First-principles data

PBEsol+DMFT predicts that Ti2PtSi2 (P4/mbm) has an electronic specific heat coefficient of 10.200 mJ/(mol K²).